DFT results

| Crystal | Space group | Functional | Ce(III) 5d level depth below E_C (est.) [eV] |
|---|---|---|---|
| Rb₂NaGdH₆ | Fm-3m | r2SCAN+U, at the ground state's structure | 0.48 |
| witherite (BaCO₃) | - | r2SCAN+U, at the ground state's structure | 1.25 |